When cubic Ni₃PdSi₈ (No. 221) is calculated with GFN1-xTB (tight binding), the volume of the unit cell is 186.1 Å³ and the number of atoms in the cell is 12.
We ran MS-PBEl on hexagonal boron arsenide (No. 194) and found that its cell volume V is 49.28 Å³ and its number of formula units Z is 2.
We ran HSE06 on trigonal Co₂Ge₂Si (No. 164) and found that its conventional cell volume is 63.09 Å³ and its number of formula units Z is 1.
When cubic GaB₃As₄ (No. 215) is calculated with PET-OMat-S (machine-learned potential), the unit-cell volume is 130.1 Å³, the number of atoms in the cell is 8 and the volume per atom is 16.26 Å³.
We ran r2SCAN on MnNi15Sn4 (P4/mmm) and found that its unit cell volume is 246.0 Å³ and its number of formula units Z is 1.
We ran PBEsol on tetragonal FeZn₃Te₄ (No. 111) and found that its unit cell volume is 219.7 Å³, its number of atoms in the cell is 8 and its volume per atom is 27.47 Å³.
When tetragonal Ta₂Ru (No. 123) is calculated with r2SCAN, the unit cell volume (6 atoms) is 98.76 Å³.
When orthorhombic Nb₂WTa₅ (No. 44) is calculated with MACE-MPA-0 (machine-learned potential), the cell volume (Z = 2) is 287.7 Å³.
When monoclinic BaP₃ (No. 14) is calculated with HSE06, the unit cell volume (16 atoms) is 403.6 Å³.
When LaAg5Te4 (C2/m) is calculated with PET-OMAD-S (machine-learned potential), the unit cell volume (20 atoms) is 537.8 Å³.
We ran r2SCAN on tetragonal Ti₃ReAu₂ (No. 123) and found that its unit cell volume is 98.42 Å³ and its number of atoms in the cell is 6.
When tetragonal titanium disulfide (No. 141) is calculated with vdW-DF-cx, the unit cell volume (Z = 4) is 226.1 Å³.
We ran r2SCAN on tetragonal SrAuAl (No. 129) and found that its cell volume is 148.0 Å³ and its number of atoms in the cell is 6.
When monoclinic PtPdSe₂S₂ (No. 14) is calculated with LDA, the unit cell volume is 238.1 Å³ and the number of formula units Z is 2.
When cubic VCu₃ (No. 221) is calculated with PET-OMat-S (machine-learned potential), the unit-cell volume (Z = 1) is 51.83 Å³.
We ran PBEsol on zinc-blende indium nitride and found that its unit cell volume is 124.4 Å³ and its number of atoms in the cell is 8.
We ran PBEsol on Ga2O3 (P63/mmc) and found that its cell volume V (10 atoms) is 102.6 Å³.
When rock-salt lithium fluoride is calculated with LDA, the cell volume (Z = 4) is 59.56 Å³.
When tetragonal UOs₂BeSi (No. 129) is calculated with r2SCAN, the conventional cell volume (Z = 2) is 155.3 Å³ and the volume per atom is 15.53 Å³.
When LaYGe3 (Cmcm) is calculated with PBEsol, the cell volume V is 455.2 Å³ and the number of formula units Z is 4.
We ran EAM (force field) on theta-Al2Cu (I4/mcm) and found that its volume of the conventional unit cell is 176.6 Å³, its number of atoms in the cell is 12 and its volume per atom is 14.72 Å³.
We ran PBEsol on tetragonal Rb₂PoCl₆ (No. 87) and found that its cell volume is 558.5 Å³ and its number of atoms in the cell is 18.
We ran PBEsol on Ni2SSe (Cmmm) and found that its unit cell volume is 268.2 Å³ and its number of formula units Z is 4.
When trigonal Ga₅Al₃Te₃Se₅ (No. 156) is calculated with rev-vdW-DF2, the cell volume (16 atoms) is 435.5 Å³.
When LiTiPtIn (F-43m) is calculated with PBEsol, the cell volume V is 248.2 Å³, the number of atoms in the cell is 16 and the volume per atom is 15.52 Å³.
When cubic Li₂MgAl (No. 216) is calculated with r2SCAN, the cell volume V (16 atoms) is 290.9 Å³ and the volume per atom is 18.18 Å³.
We ran PW91 on trigonal titanium aluminide (No. 164) and found that its conventional cell volume is 67.66 Å³ and its number of formula units Z is 2.
When monoclinic silver hexathiohypodiphosphate (No. 14) is calculated with r2SCAN, the unit cell volume (72 atoms) is 1547 Å³.
When VTaO4 (I-4m2) is calculated with SevenNet-l3i5 (machine-learned potential), the unit-cell volume (12 atoms) is 153.3 Å³.
When tetragonal Co₉Pt₂Pd (No. 123) is calculated with PBE, the unit cell volume is 146.2 Å³ and the number of formula units Z is 1.
When rhombohedral NaSc₂BiO₆ (No. 146) is calculated with LDA, the cell volume (hexagonal axes, Z = 3) is 366.3 Å³ and the volume per atom is 12.21 Å³.
We ran MACE-MPA-0 (machine-learned potential) on cubic Y₆AlGaCN (No. 216) and found that its unit-cell volume is 893.2 Å³ and its number of formula units Z is 4.